Simulation summary

r2SCAN, harmonic run on Li12Mg3Hf2Zr7N18 [C2/m] finished: first phonon band gap edge ratio from r2SCAN (upper/lower, 1 when there is no gap) = 1, r2SCAN ZPE = 75.0 meV per atom, vibrational entropy S_vib at 298 K (r2SCAN) = 638 J/(mol K)
r2SCAN, harmonic run on Na2CuVO4 [Pmn2_1] finished: first phonon band gap edge ratio from r2SCAN (upper/lower, 1 when there is no gap) = 1.04, r2SCAN ZPE = 60.6 meV per atom, vibrational entropy S_vib at 298 K (r2SCAN) = 188.0 J/(mol K)
harmonic phonons (r2SCAN, with PBEsol+U's Born charges) run on NiGa12O19 [R-3] finished: first phonon band gap edge ratio from r2SCAN (upper/lower, 1 when there is no gap) = 1.02, r2SCAN ZPE = 72.2 meV per atom, vibrational entropy S_vib at 298 K (r2SCAN) = 554 J/(mol K), r²SCAN-calculated harmonic lattice heat capacity Cv at 298 K = 586 J/(mol K)
r2SCAN, harmonic run on CaSc2O4 [Pnma] finished: first phonon band gap edge ratio from r2SCAN (upper/lower, 1 when there is no gap) = 1, r2SCAN ZPE = 64.9 meV per atom, vibrational entropy S_vib at 298 K (r2SCAN) = 121.1 J/(mol K)
harmonic phonons (r2SCAN, with PBEsol's Born charges) run on Gd2MgPtO6 [P2_1/c], element: O finished: first phonon band gap edge ratio from r2SCAN (upper/lower, 1 when there is no gap) = 1.02, r2SCAN ZPE = 63.5 meV per atom, vibrational entropy S_vib at 298 K (r2SCAN) = 204 J/(mol K), r²SCAN-calculated harmonic lattice heat capacity Cv at 298 K = 194 J/(mol K), r2SCAN O-projected mean phonon frequency ⟨ω⟩ = 434 cm^-1, ⟨F⟩_O (r²SCAN) = 200 N/m
r2SCAN+rVV10, harmonic run on YB3O6 [P-1] finished: first phonon band gap edge ratio from r2SCAN (upper/lower, 1 when there is no gap) = 1.02, r2SCAN ZPE = 114.3 meV per atom, vibrational entropy S_vib at 298 K (r2SCAN) = 126 J/(mol K)
r2SCAN, harmonic run on CuBe2BS4 [I-42m] finished: first phonon band gap edge ratio from r2SCAN (upper/lower, 1 when there is no gap) = 1.09, r2SCAN ZPE = 69.8 meV per atom, vibrational entropy S_vib at 298 K (r2SCAN) = 139.2 J/(mol K)
r2SCAN, harmonic run on ZrTa2N [P4/nmm] finished: first phonon band gap edge ratio from r2SCAN (upper/lower, 1 when there is no gap) = 1.91, r2SCAN ZPE = 43.7 meV per atom, vibrational entropy S_vib at 298 K (r2SCAN) = 113.6 J/(mol K)